First-principles data

| crystal | symmetry | functional | reflectance at 450 nm [%] | reflectance at 550 nm [%] | reflectance at 633 nm [%] | reflectance at 650 nm [%] |
|---|---|---|---|---|---|---|
| Mg3Pd4Zn | I4/mmm | r2SCAN | 51 | 61 | 68 | 70 |
| Sr2Zn2Sn | C2/m | r2SCAN | 51 | 50 | 48 | 48 |
| BaRuSb2 | Cmcm | r2SCAN+rVV10 | 40 | 42 | 41 | 42 |
| BaN | C2/m | r2SCAN+rVV10 | 20 | 22 | 30 | 31 |
| AgBi2 | C2/m | r2SCAN+rVV10 | 70 | 73 | 76 | 76 |
| La8IrPt2C | P2/m | r2SCAN | 39 | 50 | 49 | 49 |
| Mg2NiCuGa4 | Amm2 | r2SCAN | 60 | 60 | 58 | 58 |
| SrPdIn2Sn | I4mm | r2SCAN | 60 | 60 | 60 | 58 |
| antiperovskite Lu3AlC | Pm-3m | r2SCAN | 51 | 43 | 41 | 41 |
| Ba3Zn2Ge2 | C2/m | r2SCAN | 39 | 43 | 43 | 43 |
| CrCoNi2 | I-4m2 | r2SCAN | 64 | 65 | 64 | 64 |
| Ca2YZn2 | P4/mbm | r2SCAN | 68 | 61 | 66 | 65 |
| AgInSn2 | R3m | r2SCAN | 71 | 71 | 74 | 75 |
| ZnAl | Cm | r2SCAN | 86 | 79 | 73 | 74 |
| PrPdGa | Pnma | r2SCAN | 42 | 49 | 59 | 59 |
| La5PdGe2 | Pbam | r2SCAN | 48 | 50 | 52 | 52 |
| ullmannite nickel antimonide sulfide | - | r2SCAN | 50 | 43 | 45 | 46 |
| Ca4Pt2Cu | R-3m | r2SCAN | 50 | 59 | 54 | 52 |
| Ta2VMo6 | C2/m | r2SCAN | 59 | 59 | 61 | 61 |
| TmAsSe | Pnma | r2SCAN | 33 | 47 | 49 | 50 |
| cuprous hexafluoroantimonate (CuSbF6) | P-31c | r2SCAN | 0.0 | 25 | 47 | 42 |
| Sc6NiSn2 | P-62m | r2SCAN | 42 | 44 | 38 | 40 |
| Mg8Cu2Ag | C2/m | r2SCAN | 84 | 85 | 81 | 81 |
| Ta3MoGa2C2 | P3m1 | r2SCAN | 47 | 46 | 47 | 48 |